Compound & Symmetry & Theory & Remark & Result \\
\hline
CuAlI4 & P-42c & r²SCAN+rVV10 & - & magnetic moment 0.00 μB per formula unit \\
P4Se3 & R3 & r²SCAN+rVV10 & - & total magnetic moment 0.00 μB/formula unit \\
PrZnSn & P63/mmc & r2SCAN & 4f moments left out & magnetic moment 0.00 μB per formula unit \\
Bi2NOF11 & P1 & r²SCAN+rVV10 & - & magnetic moment 0.00 μB per formula unit \\
Sc3TaOs4 & Im-3m & r2SCAN & - & total moment μ_tot 0.00 μB per formula unit \\
Mn6Ni16Si7 G-phase & - & PBE & other calculations of this phase find no net moment & net moment 22.3 μB/formula unit \\
La2VReO6 & P21/c & r2SCAN & - & net moment 0.00 μB/formula unit \\
neptunium nitride (NpN) & P63mc & PBEsol & another spin order may be lower & net moment per formula unit 3.94 μB \\
wurtzite lithium bromide & - & r2SCAN & - & magnetic moment 0.00 μB per formula unit \\
EuPuF6 & Fm-3m & r2SCAN & - & magnetic moment per formula unit 11.00 μB \\
CaMn(CO3)2 & R-3 & r²SCAN+U & - & magnetic moment per formula unit 0.00 μB \\
Pt7Ni2 & P-31m & HSEsol & other calculations of this phase find no net moment & net moment per formula unit 4.40 μB \\